Calculated properties

Task: estimate the DFT-r2SCAN result for Zn2Pd2Ca (I4/mmm).
Answer: spectral extent of optical hyperbolicity 0.00 eV and absorptive part ε2 of the interband dielectric function averaged from 800 to 2500 nm 42

Task: estimate the DFT-r2SCAN result for Cu4CaSi2 (I4/mcm).
Answer: λ_dip (reflectance) 590 nm and dip reflectance 40 %

Task: estimate the r2SCAN with HSE06 band edges result for CrW/a-ZrO2 (remark: a learned potential made the glass; doubtful).
Answer: p-type Schottky barrier height 3.795 eV

Q: What does r2SCAN with hybrid band edges give for amorphous Si0.7Hf0.3O2 on GaAs (remark: a learned potential made the glass; this method failed its lab check)?
A: The CBO (barrier for electrons) is 3.045 eV and the VBO (barrier for holes) is 4.17 eV.

Task: estimate the r2SCAN+U result for NpBa3O6 (C2/m).
Answer: net magnetic moment μ 0.00 Bohr magnetons per atom

Q: What does DFT-r2SCAN give for amorphous Ta-Si-N (20 at.% Si and 20 at.% N, balance Ta) (remark: a learned potential made the glass; some cells are partly ordered; this method failed its lab check)?
A: The total thermal conductivity (300 K) is 3.73 W/m-K, the electronic contribution to the thermal conductivity at room temperature is 3.31 W/m-K and the lattice thermal conductivity at room temperature is 0.42 W/m-K.

Task: estimate the r2SCAN+rVV10 result for Cu2HgSiTe2Se2 (C2) (at 300 K).
Answer: force from third-order IFCs as % of that from second-order IFCs at classical thermal displacements 23, percentage share of four-phonon interactions in the scattering of heat-conducting phonons 23 and coherences' conductivity κC as a percentage of total lattice thermal conductivity 6

Q: What does optB88-vdW give for In2CdSiO6 (R-3)?
A: The calculated minimum direct energy gap is 1.497 eV.

Task: estimate the r2SCAN with HSE06 band edges result for Ga on Ge's site in K2Ge(IO3)6 (R-3).
Answer: emission FWHM at room temperature for electron capture in charge state 0 0.74 eV

Q: What does r2SCAN+D3(BJ) give for GeSnS2Se2 (Cm) (on the lattice of TiSnS2Se2)?
A: The mean nearest-neighbour distance is 2.517 Å and the mean Ge-site bond distance (CN = 6) is 2.516 Å.

Task: estimate the DFT-r2SCAN result for Bi3InRh4Sr2 (P-4m2).
Answer: minimum Rh–Bi interatomic distance 2.67 Å, minimum Rh–In interatomic distance 2.71 Å and minimum Sr–Bi interatomic distance 3.52 Å

Q: What does DFT-r2SCAN give for the (01-12) surface of Pd2Ni3 (R-3m) (outermost layer a half-occupied layer of Ni, subsurface Ni and Pd)?
A: The workfunction is 4.78 eV.

Task: estimate the DFT-HSE06 result for a random alloy of AlNb0.9Ta0.1O4 (C2/m).
Answer: bandgap to the lowest conduction state at the zone-edge wave vector (0, 0, 0.5) 5.14 eV, band gap from the valence band maximum to the conduction band edge near k = (0.83, 0, −0.17) 5.23 eV, band gap from the valence band maximum to the conduction band edge near k = (0.03, 0.43, 0.48) 5.46 eV and band gap from the valence band maximum to the conduction band edge near k = (0.11, 0.42, −0.3) 5.48 eV

Q: What does PBEsol+DMFT at 600 K with a fixed double counting, paramagnetic give for TaZr3C4 (Pm-3m)?
A: The paramagnetic DMFT band gap is 0.0 eV, the correlation-induced mass enhancement calculated with DMFT is 1.00, the DMFT electronic specific heat coefficient per formula unit is 4.1 mJ/(mol K²), the DMFT instantaneous local magnetic moment is 1.608 μB and the DMFT persistent local moment is 0.00 μB.

Task: estimate the DFT-HSE06 result for FeAm3O6 (Cmc21).
Answer: calculated band gap Eg 2.16 eV

Q: What does DFT-r2SCAN give for AlGaCu2Pd2Zr2 (P-4m2)?
A: The formation energy per atom is -0.59 eV per atom.

Q: What does DFT-r2SCAN give for RuNiW2 (P4/mmm)?
A: The formation energy per atom is 0.03 eV per atom.

Q: What does r2SCAN+rVV10 give for GdK3P2 (Ibam)?
A: The Bader partial charge averaged over K sites is 0.75 e, the Bader partial charge averaged over Gd sites is 1.58 e and the Bader partial charge averaged over P sites is -1.92 e.

Q: What does DFT-r2SCAN give for PaPt3 (Pm-3m)?
A: The Pt d-band centre (occupied states only) is -4.50 eV.

Q: What does DFT-r2SCAN give for W3HfRb2O12 (R-3m)?
A: The conduction-band effective mass parallel to the ab plane is 1.0 m_e.

Q: What does DFT-HSE06 give for ScYN2 (I41/amd)?
A: The calculated band gap Eg is 1.00 eV.

Task: estimate the DFT-HSE06 result for the (0 0 1) surface of Pd2BaS4 (P21/m) (outermost layer a half-occupied layer of Ba2S2, subsurface S, from the bulk band edges).
Answer: valence band maximum below the vacuum level 4.36 eV

Q: What does DFT-r2SCAN give for Rh5NiV6 (Immm)?
A: The Bader partial charge averaged over V sites is 1.01 e, the Bader partial charge averaged over Ni sites is -0.64 e and the Bader partial charge averaged over Rh sites is -1.08 e.

Task: estimate the r2SCAN + spin-orbit coupling result for ZnP (Pbca) (remark: The undoped crystal's own electrons and holes change the coefficient by 10 μV/K or more up to 10¹⁸ per cm³ at 900 K, and the second set's often at heavier doping and lower temperature too. Those values hang on the gap, and on giving electrons and holes the same relaxation time. r2SCAN usually makes a gap too narrow. HSE06 gives these bands a gap of 1.41 eV).
Answer: Seebeck coefficient S of the undoped material at 600 K -147 uV/K and Seebeck coefficient S of the undoped material at 900 K -102 uV/K